Computed values

Formula & Symmetry & Theory & Remark & Result \\
\hline
YAu$_2$Si$_2$ & No. 139 & DFT (PBEsol) & - & conventional cell volume (10 atoms) 180.0 Å³ \\
PtSbI & No. 59 & r2SCAN+rVV10 & - & cell volume V (Z = 2) 176.8 Å³ \\
In$_3$N & No. 193 & DFT (r2SCAN) & - & unit-cell volume 165.4 Å³; number of atoms in the cell 8 \\
YSc$_2$N$_3$ & No. 164 & DFT (LDA) & - & volume of the conventional unit cell 71.26 Å³; number of formula units Z 1; volume per atom 11.88 Å³ \\
rhombohedral LiNbO$_3$ & No. 161 & BLYP & - & unit cell volume (hexagonal axes) 339.7 Å³; number of formula units Z 6; volume per atom 11.32 Å³ \\
InSb-I & - & HISS & - & unit cell volume 274.9 Å³; number of formula units Z 4 \\
SrCd$_2$CO & No. 156 & DFT (PBEsol) & - & unit cell volume 86.82 Å³; number of formula units Z 1; volume per atom 17.36 Å³ \\
CdMnO$_2$ & No. 166 & r2SCAN+U & - & unit cell volume (hexagonal axes, 12 atoms) 144.5 Å³ \\
CaI$_2$ & No. 164 & r2SCAN+rVV10 & - & cell volume (3 atoms) 120.5 Å³ \\
Si clathrate VIII & - & SCC-DFTB (tight binding) & - & conventional cell volume 1028 Å³; number of atoms in the cell 46 \\
chalcopyrite MgSiN$_2$ & No. 122 & PET-MAD-S 1.6 (machine-learned potential) & - & volume of the conventional unit cell 169.0 Å³; number of formula units Z 4 \\
CaPdAl & No. 129 & DFT (LDA) & - & cell volume V (Z = 2) 121.4 Å³; volume per atom 20.23 Å³ \\
Fe$_2$Co$_{13}$ & No. 12 & DFT (r2SCAN) & - & cell volume V (Z = 2) 328.5 Å³ \\
ordered GeSe$_{0.5}$Te$_{0.5}$ & No. 166 & PET-OMat-S (machine-learned potential) & - & unit cell volume (hexagonal axes, 12 atoms) 298.5 Å³ \\
BaAu2Sn2 & P21/m & DFT (PBEsol) & - & volume of the unit cell (10 atoms) 255.3 Å³ \\
Tl$_3$AcNp$_2$Te$_6$ & No. 12 & r2SCAN+rVV10 & - & unit-cell volume 890.6 Å³; number of atoms in the cell 24 \\
CdTiNSb & P3m1 & PET-OMat-S (machine-learned potential) & - & volume of the unit cell (4 atoms) 91.74 Å³; volume per atom 22.93 Å³ \\
Lu$_2$ZnIn & No. 123 & SevenNet-l3i5 (machine-learned potential) & doubtful: it relaxed to a cell whose proportions differ from the given one's by over 8% & unit cell volume (4 atoms) 93.43 Å³; volume per atom 23.36 Å³ \\
TaZr$_2$NbSi$_4$ & No. 47 & DFT (PBE) & - & unit cell volume 136.0 Å³; number of formula units Z 1 \\
sulvanite Cu$_3$NbS$_4$ & No. 215 & BEEF-vdW & - & conventional cell volume 173.6 Å³; number of atoms in the cell 8 \\
Sr$_4$Ga$_{11}$Ge$_{12}$ & No. 223 & DFT (r2SCAN) & - & unit cell volume (54 atoms) 1235 Å³ \\
Sc$_5$FePo$_6$ & No. 162 & DFT (r2SCAN) & not the ground state & unit-cell volume (12 atoms) 332.8 Å³ \\
TlAuCl$_4$ & No. 15 & r2SCAN+rVV10 & - & unit-cell volume (Z = 4) 652.1 Å³ \\
inverse perovskite Ba3PbO & Pm-3m & WC & - & unit cell volume (5 atoms) 160.4 Å³ \\
MgIn2SiP4 & Pc & DFT (r2SCAN) & - & cell volume V (16 atoms) 371.8 Å³ \\
LiBaBi & No. 189 & PBE+D3(BJ) & - & unit cell volume 292.6 Å³; number of atoms in the cell 9 \\
MgZnAgF5 & Cmc21 & DFT (PBEsol) & - & volume of the unit cell 406.8 Å³; number of formula units Z 4; volume per atom 12.71 Å³ \\
Fe2Al3 & I4/mmm & MACE-MPA-0 (machine-learned potential) & - & conventional cell volume (Z = 2) 121.9 Å³ \\
Ti$_3$O$_4$(SO$_4$)$_2$ & No. 66 & r2SCAN+U+rVV10 & - & cell volume (68 atoms) 796.3 Å³; volume per atom 11.71 Å³ \\
KBaSb & No. 194 & DFT (PBE) & - & cell volume V 237.2 Å³; number of atoms in the cell 6 \\
Ti$_3$V$_2$CrN$_6$ & No. 12 & DFT (r2SCAN) & - & unit-cell volume (Z = 2) 221.4 Å³ \\
SrLaGa3 & Cmcm & r2SCAN+rVV10 & - & cell volume (20 atoms) 526.0 Å³ \\